{"formula": "NpAcBa2O6", "sg": "P21/c, monoclinic", "xc": "r2SCAN", "E_above_hull [meV/atom]": 6, "cohesive energy [eV per atom]": 6.25, "density ρ [g cm⁻³]": 7.66, "SOC-corrected formation energy [eV per atom]": -3.368}
{"formula": "HfLa2N2Te2", "sg": "I4/mmm, tetragonal", "xc": "r2SCAN", "K0 [GPa]": 60}
{"formula": "amorphous germanium-arsenic-selenium-sulfur (38 at.% Ge, 5 at.% As, 49 at.% Se and 8 at.% S)", "xc": "r2SCAN+D3", "remark": "a learned potential made the glass", "formation energy per atom (ΔEf) [eV per atom]": -0.162}
{"formula": "Ni3Rh3Pt2", "sg": "Pmmm", "xc": "r2SCAN", "V/N [A^3/atom]": 13.2}
{"formula": "In5Co2La", "sg": "Immm, orthorhombic", "xc": "r2SCAN", "mean Co spin magnetic moment including the spin polarization it induces [Bohr magnetons]": 1.16}
{"formula": "V2SiO4", "sg": "Fd-3m, cubic", "case": "double counting: following, bands: pbesol, kelvin: 600", "xc": "PBEsol+DMFT at 600 K, paramagnetic", "paramagnetic DFT+DMFT gap [eV]": 2.2, "maximum persistent local magnetic moment along one axis in the paramagnetic state (DMFT) [Bohr magnetons]": 2.87, "largest equal-time local moment along one axis in DMFT [Bohr magnetons]": 2.96}
{"formula": "BeCd3TeS3", "sg": "Amm2", "xc": "HSE06", "computed band gap [eV]": 2.02}
{"formula": "Ag3PS4", "sg": "I-42m, tetragonal", "xc": "HSE06", "formation energy [eV per atom]": -0.27}